La2Pd4ZnSb3 (P-4m2) | r2SCAN | resistivity times mean free path along worst axis 32.5 ×10⁻¹⁶ Ω m²
CaLaNi4Sn2 (P-6m2, no. 187) | r2SCAN | resistivity times mean free path along worst axis 28.2 ×10⁻¹⁶ Ω m²
CaMg2In (Pmmn) | r2SCAN | resistivity times mean free path along worst axis 30.9 ×10⁻¹⁶ Ω m²
TmNiGa4 (Cmcm, no. 63) | r2SCAN | resistivity times mean free path along worst axis 25.7 ×10⁻¹⁶ Ω m²
Sr3Pd3Sb (Cmcm) | r2SCAN | resistivity times mean free path along worst axis 45.2 ×10⁻¹⁶ Ω m²
Tb2Au2Sn (P4/mbm, no. 127) | r2SCAN | resistivity times mean free path along worst axis 35.0 ×10⁻¹⁶ Ω m²
Zr6PdIn (I4/mmm) | r2SCAN | resistivity times mean free path along worst axis 37.8 ×10⁻¹⁶ Ω m²
LaScSe2 (R3m, no. 160) | r2SCAN | resistivity times mean free path along worst axis 56.7 ×10⁻¹⁶ Ω m²
Zr2Cu2Si2AsP (P4mm) | r2SCAN | resistivity times mean free path along worst axis 60.3 ×10⁻¹⁶ Ω m²
Ca5Rh12Ga7 (R-3m) | r2SCAN | resistivity times mean free path along worst axis 23.7 ×10⁻¹⁶ Ω m²
Ba3Au3Zn2 (Cmcm) | r2SCAN | resistivity times mean free path along worst axis 31.5 ×10⁻¹⁶ Ω m²
Hf2CN (R-3m, no. 166) | r2SCAN | resistivity times mean free path along worst axis 11.1 ×10⁻¹⁶ Ω m²